First-principles data

According to PET-MAD-S 1.6 (machine-learned potential), Al3CuRu2 [P4/mmm] has a conventional cell volume (6 atoms) of 78.88 Å³ and a volume per atom of 13.15 Å³.